Calculated properties

| compound | symmetry | method | least direct gap by QSGW [eV] |
|---|---|---|---|
| CdAlSbTe | R3m | QSGW | 2.25 |